{"formula": "Ag3Co3Fe2", "sg": "P4mm, #99", "xc": "PBE", "remark": "another spin order may be lower", "total magnetic moment per formula unit [μB]": 10.60}
{"formula": "Lu12AuTa3O28", "sg": "P2, #3", "xc": "r²SCANh", "total magnetic moment per formula unit [μB]": 0.00}
{"formula": "Pt2Co5Al7", "sg": "P2/m", "xc": "HSE06", "remark": "another spin order may be lower", "total magnetic moment per formula unit [μB]": 4.38}
{"formula": "Zr12Li23N23", "sg": "R3, #146", "xc": "r²SCAN", "total magnetic moment per formula unit [μB]": 0.00}
{"formula": "WYO4Cl", "sg": "C2/m, #12", "xc": "r²SCAN", "total magnetic moment per formula unit [μB]": 0.00}
{"formula": "Mn2SiO4", "sg": "Pmn21", "xc": "r²SCAN", "total magnetic moment per formula unit [μB]": 0.00}
{"formula": "MnO3H3", "sg": "Cc, #9", "xc": "r²SCAN+U+rVV10", "total magnetic moment per formula unit [μB]": 4.00}
{"formula": "Bi2Ba4O", "sg": "I4mm, #107", "xc": "r²SCAN", "total magnetic moment per formula unit [μB]": 0.00}
{"formula": "Ni5Mg", "sg": "Cmmm, #65", "xc": "PBEsol", "total magnetic moment per formula unit [μB]": 1.88}
{"formula": "MgCs2Br4", "sg": "Fd-3m, #227", "xc": "r²SCAN", "total magnetic moment per formula unit [μB]": 0.00}
{"formula": "HgCu2F4", "sg": "C2/c, #15", "xc": "r²SCAN", "total magnetic moment per formula unit [μB]": 1.70}
{"formula": "Sn2Sc5Sb", "sg": "I4/mcm, #140", "xc": "r²SCAN", "total magnetic moment per formula unit [μB]": 2.39}
{"formula": "HfTi5C5", "sg": "C2/m", "xc": "r²SCAN", "total magnetic moment per formula unit [μB]": 0.00}
{"formula": "PtNaAs", "sg": "P63/mcm, #193", "xc": "r²SCAN", "total magnetic moment per formula unit [μB]": 0.00}
{"formula": "Fe2SrO3Cl2", "sg": "Immm, #71", "xc": "r²SCAN+U", "total magnetic moment per formula unit [μB]": 0.00}
{"formula": "LiReF6", "sg": "R-3", "xc": "r²SCAN", "total magnetic moment per formula unit [μB]": 2.0}
{"formula": "Ta4Ge", "sg": "I4/mmm", "xc": "r²SCAN", "total magnetic moment per formula unit [μB]": 0.00}
{"formula": "C15 Al2Eu", "xc": "r²SCAN", "remark": "other calculations of this phase find no net moment", "total magnetic moment per formula unit [μB]": 7.06}
{"formula": "NiFeMn2", "sg": "I-4m2, #119", "xc": "HSE06", "total magnetic moment per formula unit [μB]": 7.83}
{"formula": "RhEu2H5", "sg": "I4mm, #107", "xc": "r²SCAN", "total magnetic moment per formula unit [μB]": 14.0}
{"formula": "Co2Fe", "sg": "Cmmm, #65", "xc": "r²SCAN", "total magnetic moment per formula unit [μB]": 6.67}
{"formula": "Gd2OsH6", "sg": "Fm-3m", "xc": "r²SCAN", "total magnetic moment per formula unit [μB]": 15.46}
{"formula": "MnZn6O8", "sg": "Fm-3m, #225", "xc": "PBEsol", "remark": "another spin order may be lower", "total magnetic moment per formula unit [μB]": 3.0}
{"formula": "GeV3O9", "sg": "P4212, #90", "xc": "r²SCAN+U", "total magnetic moment per formula unit [μB]": 0.00}